Q: What does optB88-vdW give for monoclinic ordered Cd0.6Zn0.4Se0.6S0.2Te0.2 in Cm (remark: doubtful: it includes the strain energy of another functional's geometry)?
A: The mixing enthalpy with respect to Imm2 Cd3Zn2Se4Te and Imm2 Cd3Zn2S4Te is 0.039 meV atom⁻¹.